Computed values

crystal  symmetry  theory  result
CO2  R-3c  r²SCAN+rVV10  mean Bader effective charge Q_B of C 2.39 e; mean Bader effective charge Q_B of O -1.19 e
a-AlSiOxNy (Al:Si = 52:48, O:N = 87:13)  -  a learned potential  dens. 2.657 g cm⁻³; number density 79.177 atoms/nm³; average cation coordination number 4.164
Au (111)/Pt2Si (100)  -  r²SCAN+rVV10  interface separation energy 2.37 J/m2; min(W_sep, 2γ_metal) 2.37 J/m2; contact angle θ 20 deg; interface spacing 2.28 angstrom
InCmCl6  C2  r²SCAN+rVV10 shifted to the HSE06 gap  RI (λ = 589 nm, ⊥ ab plane) 1.81; n (E ∥ a, λ = 589 nm) 1.85; refractive index at 589 nm for light polarized along b 1.85
zirconium tin nitride (Zr5Sn3N)  P63/mcm  r2SCAN  shear modulus μ 75.0 GPa; elastic modulus (E) 188 GPa; Poisson coefficient 0.25; crystallographic density D_x 7.67 g cm⁻³; hydrostatic bulk modulus 127 GPa; universal anisotropy index A^U 0.04
Ag-Zn-Sn compound Ag6ZnSn2  Immm  r2SCAN  calculated bandgap 0.00 eV
cesium lithium bismuth antimonide (Cs2Li4BiSb)  Pmm2  r²SCAN+rVV10  m*_h,a 0.18 m_e; m_h* along b 0.70 m_e; m_h* along c 22 m_e
gadolinium iridium boride (GdIr3B2)  P6/mmm  r2SCAN  ρ × λ (worst axis) 25.6 ×10⁻¹⁶ Ω m²; spin polarisation of the current 28 %
KTlTeSe4  Cm  PBEsol  E_f -0.39 eV/atom
Ba7CuFe6F34  C2/m  r²SCAN+U  Cu local moment -0.74 μB
La2InF2  I4/mmm  r2SCAN  5d orbital population per La atom (occupied states) 1.6; occupied La 5d band center relative to the Fermi level -2.93 eV; 4f orbital population per La atom (occupied states) 0.2; occupied La 4f band center relative to the Fermi level -2.59 eV; 5s orbital population per In atom (occupied states) 1.2; occupied In 5s band center relative to the Fermi level -5.27 eV
Ag-Zn-Ga compound AgZn6Ga5  Pmmm  r2SCAN  4d orbital population per Ag atom (occupied states) 9.8; occupied Ag 4d band center relative to the Fermi level -5.84 eV; 3d orbital population per Zn atom (occupied states) 10; occupied Zn 3d band center relative to the Fermi level -7.78 eV; 4s orbital population per Ga atom (occupied states) 1.3; occupied Ga 4s band center relative to the Fermi level -6.49 eV
thallium rhenium fluoride (Tl2ReF7)  C2/c  r2SCAN  E_above_hull 3 meV/atom; energy of cohesion 4.05 eV/atom; crystallographic density D_x 7.37 g cm⁻³; E_form (SOC) -2.216 eV/atom
manganese tin oxide (Mn5SnO12)  C2/m  r²SCAN+U+rVV10  root-mean-square displacement of Mn along one axis at 298 K 0.067 angstrom; root-mean-square displacement of Sn along one axis at 298 K 0.094 angstrom; root-mean-square displacement of O along one axis at 298 K 0.078 angstrom
cadmium nitride (Cd3N2)  P-3m1  HSE06  volume 15.1 A^3/atom
potassium americium molybdenum oxide (K5AmMo4O16)  P2/m  r2SCAN  E_above_hull 0.0 meV/atom; energy of cohesion 5.25 eV/atom; crystallographic density D_x 4.11 g cm⁻³; E_form (SOC) -2.387 eV/atom